First-principles data

According to r²SCAN+rVV10, P6_3/mmc Cd(10-11) on I-4 Cu2ZnGeTe4(100) has a shortest interatomic distance across the interface of 2.65 Å and an interface dipole Δ of -0.45 eV. At the r²SCAN+U+rVV10 level, Tl2FeCl3F (space group Immm) shows a ΔE_f of -1.48 eV atom⁻¹. According to r²SCAN with HSE06 band edges, the point defect Eu_La in LaSbO4 (space group P2_1/c, #14) has a number of unpaired electrons in the +1 charge state of 5, a number of unpaired electrons in the 0 charge state of 6 and a number of unpaired electrons in the -1 charge state of 7. According to DFT-r2SCAN, Mg14ZnBi (space group Amm2, #38) has a V_zz(Zn) of 3.00 ×10²¹ V/m², a Zn-site field-gradient asymmetry parameter of 0.18, a Zn quadrupolar coupling constant C_Q (absolute value) of 8.86 MHz, a highest NQR transition frequency for Zn of 2.64 MHz, a V_zz(Bi) of 6.16 ×10²¹ V/m² and a Bi-site field-gradient asymmetry parameter of 0.78. At the r²SCAN+rVV10 level, C10H12Cl2CuO6 (space group C2/c, #15) shows a ΔE_f of -0.44 eV atom⁻¹. At the optB86b-vdW level, 1T''-NbTe2 shows a net magnetization of 0.00 Bohr magnetons per atom. At the DFT (LDA) level, NbMn4Pb (space group F-43m, #216) (remark: doubtful) shows a ΔE_f of 0.16 eV atom⁻¹. According to DFT-PBEsol, B2AsP (space group P-4m2, #115) has an atomic volume of 12.6 Å³ per atom. At the DFT-PBEsol level, ScAl3N4 (space group Amm2, #38) (pressurized to 10 GPa) shows a lowest Γ-point phonon frequency excluding acoustic modes (imaginary reported as negative) of 165.2 1/cm, a mean κ_lat (T = 300 K) of 85.25 W/(m K) and a direction-averaged lattice contribution to the thermal conductivity at 300 K with every element isotopically pure of 85.32 W/(m K). According to r²SCAN+rVV10 with HSE06 band edges, the Cmcm TiSi2(021)/F-43m GaP(110) interface (remark: this method failed a lab check: a barrier's change between two metals on one substrate) has an n-type barrier height of 1.08 eV and a p-type barrier height of 1.13 eV. According to PBEsol+D3(BJ), CdHg2Zn3S6 (space group Pmm2, #25) has a conduction-band effective mass of 0.09 m₀. At the DFT-r2SCAN level, AgC3O5N5(011) surface (space group P2_1/c, #14) shows a surface IP of 6.92 eV.